First-principles data

## tin thiohypodiphosphate (Sn2P2S6) in R-3, #148
r2SCAN+rVV10 results
electrons per atom (filled shells, Sn 5s): 1.9
band centre from the valence band top (filled shells, Sn 5s): -5.42 eV
electrons per atom (filled shells, Sn 5p): 1.5
electrons per atom (filled shells, P 3p): 2.9
electrons per atom (filled shells, S 3p): 4.5
band centre from the valence band top (filled shells, S 3p): -3.11 eV

## SrSb2B4O12 in C2/c, #15
r²SCAN results
electrons per atom (filled shells, Sb 5s): 0.7
band centre from the valence band top (filled shells, Sb 5s): -8.51 eV
electrons per atom (filled shells, Sb 5p): 1.1
band centre from the valence band top (filled shells, Sb 5p): -5.10 eV
electrons per atom (filled shells, B 2p): 1.1
band centre from the valence band top (filled shells, B 2p): -4.52 eV

## Sr2SiSe2S2 in P21/m, #11
r2SCAN+rVV10 results
electrons per atom (filled shells, Si 3p): 2.3
electrons per atom (filled shells, Se 4p): 5.0
band centre from the valence band top (filled shells, Se 4p): -1.79 eV
electrons per atom (filled shells, S 3p): 5.0
band centre from the valence band top (filled shells, S 3p): -2.42 eV

## Ni3Rb2Se4 in Fddd, #70
r²SCAN results
electrons per atom (filled shells, Rb 4p): 6.0
band centre from the valence band top (filled shells, Rb 4p): -11.82 eV
electrons per atom (filled shells, Ni 3d): 8.8
band centre from the valence band top (filled shells, Ni 3d): -1.50 eV
electrons per atom (filled shells, Se 4p): 4.7
band centre from the valence band top (filled shells, Se 4p): -3.52 eV